Calculated properties

Crystal & Symmetry & Theory & C* & L* & red–green coordinate a* & CIELAB b* & Minimum plasma frequency over polarization directions [eV] & Intermediate-to-maximum principal plasma frequency ratio \\
\hline
FeTaB$_{3}$ & Cmcm & DFT-r2SCAN & 2 & 78 & 1 & 2 & 2.64 & 0.74 \\
V$_{3}$Hf$_{4}$C$_{3}$Cl$_{7}$F & P3m1 & DFT-r2SCAN & 3 & 52 & 3 & 1 & 0.00 & 0.83 \\